Calculated properties

Nb₆MoPt [#200] by vdW-DF-cx -> conventional cell volume (8 atoms) 136.7 Å³, volume per atom 17.09 Å³
Hf2TiIr3Zn3 [Cmcm] by r²SCAN -> conventional cell volume (36 atoms) 583.9 Å³